Compound  Space group  Case  Theory  Remark  Result
Ca2CuO2Br2  I4/mmm  calculated at 300 K  r2SCAN+rVV10  -  lattice thermal conductivity (a) 4.4 W/(m K); lattice thermal conductivity (b) 4.4 W/(m K); lattice thermal conductivity (c) 0.69 W/(m K)
Li3Ca2NbO6 (lithium calcium niobium oxide)  C2/m  -  DFT (r2SCAN)  -  field gradient Vzz (Ca) 2.27 ×10²¹ V/m²; field gradient's asymmetry (Ca) 0.16; quadrupole coupling size (Ca) 2.24 MHz; highest NQR line (Ca) 0.478 MHz; field gradient Vzz (Nb) 1.89 ×10²¹ V/m²; field gradient's asymmetry (Nb) 0.61
Cs2PbSb2 (cesium lead antimonide)  Ibam  -  DFT-PBEsol  doubtful: the gap is so narrow that the bands may be inverted  hole mass (harmonic mean over directions) 0.713 m_e
BTe  R-3m  free carriers (electrons)  HSE06+SOC  -  Seebeck coefficient at 900 K (doping 1e+18 per cm³) -743 μV/K; Seebeck coefficient at 900 K (doping 1e+19 per cm³) -545 μV/K; Seebeck coefficient at 900 K (doping 1e+20 per cm³) -349 μV/K; Seebeck coefficient at 900 K (doping 1e+21 per cm³) -164 μV/K
BaSm2ZnO5 (barium samarium zinc oxide)  Pnma  -  DFT (r2SCAN)  -  hole mass (along b) 0.62 m_e; hole mass (along a) 0.83 m_e; hole mass (along c) 11 m_e
Zr2PdNi3In2 intermetallic  P-4m2  Y dopant on a Zr site, 1 out of 8  r2SCAN+rVV10  -  density of states within about 0.4 eV of the Fermi level 0.654 states/eV per atom
BaZn2GeSi  I4mm  -  DFT (r2SCAN)  -  absorption of a small sphere in water (400 to 700 nm) 11 μm²/μm³; absorption of a small sphere in water (700 to 1350 nm) 4.7 μm²/μm³
half-Heusler HfCoSb  -  missing Hf atom, in the growth limit that most favours this defect  r2SCAN with HSE06 band edges  -  formation energy with Fermi level at valence band top (charge +1) 1.81 eV; formation energy with Fermi level at valence band top (charge -1) 2.38 eV; formation energy with Fermi level at valence band top (charge -2) 3.49 eV; formation energy with Fermi level at valence band top (charge -3) 4.63 eV; formation energy with Fermi level at valence band top (charge -4) 5.92 eV
Cs4K2BiAs  P-6m2  -  r2SCAN+rVV10  -  nearest neighbours (K–As) 3.52 Å; nearest neighbours (K–Bi) 3.52 Å; nearest neighbours (Cs–Cs) 3.75 Å; nearest neighbours (Cs–As) 3.83 Å
Ni2SiO4  Fd-3m  -  DFT (r2SCAN)  not an altermagnet  spin polarisation of a current along its best direction 0.00 %; largest altermagnetic splitting 0.00 eV; mean altermagnetic splitting 0.000 eV
In2VTe4 (indium vanadium telluride)  P-3m1  -  r2SCAN+rVV10  -  density 5.67 g/cm³; energy above competing phases -6 meV/atom; cohesive energy 3.36 eV/atom
Sr3Co on a-ZrO2  -  -  DFT (r2SCAN)  a learned potential made the glass; this method failed a lab check: effective work function on HfO₂  effective work function 3.539 eV
Ti3SiC2 on diamond (110)  -  -  r2SCAN with HSE06 band edges  this method failed its lab check  electron barrier 4.53 eV; hole barrier 0.77 eV
YSc2Cu2 intermetallic  Cmcm  -  DFT (r2SCAN)  -  plasma frequency 3.60 eV; rms Fermi velocity 3.35 ×10⁵ m/s; resistivity times mean free path 13.6 ×10⁻¹⁶ Ω m²; lowest plasma frequency 2.62 eV; highest plasma frequency 4.05 eV; resistivity times mean free path along best axis 10.6 ×10⁻¹⁶ Ω m²
Cd3SnTe4 (cadmium tin telluride)  Pm-3m  -  DFT (LDA)  -  volume 27.1 Å³ per atom
LaNb3O9 (lanthanum niobium oxide)  P21/m  (10-1) surface, top layer 2 O, then La and O  DFT (r2SCAN)  -  filled surface states above valence top 0.27 eV; tensile surface stress averaged over directions -0.1 N/m
EuCuGa3  I4mm  -  DFT (r2SCAN)  -  states at the Fermi level per eV per atom of its element (Eu 5d) 0.50; states at the Fermi level per eV per atom of its element (Eu 4f) 0.98; states at the Fermi level per eV per atom of its element (Cu 3d) 0.10; states at the Fermi level per eV per atom of its element (Ga 4s) 0.047; states at the Fermi level per eV per atom of its element (Ga 4p) 0.27
HfS3 (hafnium trisulfide)  Cmcm  free carriers (electrons)  HSE06+SOC  -  highest power factor over relaxation time (300 K) 7.3 ×10¹⁰ W/(m K² s); highest power factor over relaxation time (600 K) 16 ×10¹⁰ W/(m K² s); highest power factor over relaxation time (900 K) 32 ×10¹⁰ W/(m K² s)
CaCu2Zn3  P6/mmm  (10-10) surface  DFT (r2SCAN)  on the CaZn side of (10−10), O next to Ca, H to Ca and Zn  barrier to splitting adsorbed H2O in r2SCAN 0.22 eV
ordered NaLiZnSe1.5S0.5  Cm  -  GW (G0W0 from PBE)  -  calculated band gap 2.54 eV
Pb2SBr2  Cmcm  sheet, 1 layer  rev-vdW-DF2  -  surface ionization energy 5.58 eV
In4Co intermetallic  I4/m  same cell size and shape as Mg4Co  hybrid DFT (HSE06)  -  calculated band gap 0.00 eV
BaCaCo2Fe2O7  P1  -  r2SCAN+U  -  shear modulus 35.7 GPa; Young's modulus 95.8 GPa; Poisson ratio 0.34; density 4.77 g/cm³; hydrostatic bulk modulus 101 GPa; universal anisotropy index 0.09
amorphous As32Ge32Se36  -  -  r2SCAN+rVV10  a learned potential made the glass; this method failed its lab check; its conductivities tend to be low  Allen-Feldman thermal conductivity (600 K) 0.186 W/(m K)
HfZrS  C2/m  -  hybrid DFT (HSE06)  -  calculated band gap 0.00 eV
Ta5GeB2  I4/mcm  -  DFT (r2SCAN)  -  mean phonon frequency (Ta) 161 cm-1; mean phonon frequency (Ge) 232 cm-1; mean phonon frequency (B) 515 cm-1
Mg2(BO3)F  Pnma  missing Mg atom, Wyckoff position 4c at (0.13, 0.25, 0.57)  r2SCAN with HSE06 band edges  further charges may be stable  zero phonon line (electron capture at charge -1) 3.72 eV; relaxation energy (electron capture at charge -1) 1.34 eV; mean phonon energy (electron capture at charge -1) 94 meV; lower bound on the Huang Rhys factor (electron capture at charge -1) 14.3; classical barrier to nonradiative capture (electron capture at charge -1) 1.06 eV; emission peak if radiative (electron capture at charge -1) 2.38 eV
Mn2CoPt5 intermetallic  Pbam  -  DFT (r2SCAN)  -  quadrupole coupling size (Co) 48.2 MHz; highest NQR line (Co) 9.43 MHz
Mg2ZrIn3 intermetallic  Cmmm  -  DFT (r2SCAN)  -  mean Bader basin volume (Mg) 7.2 Å³; mean Bader basin volume (Zr) 20.6 Å³; mean Bader basin volume (In) 31.8 Å³
La3GdO4Br4  P4mm  -  DFT (r2SCAN)  -  energy of formation -3.25 eV per atom
CaLaCu intermetallic  Cmcm  -  HSE12  -  lowest optical phonon at the zone centre (negative if imaginary) 49.29 cm⁻¹
ordered Ga0.8Al0.2As0.4P0.6  Imm2  -  WC  -  calculated band gap 1.30 eV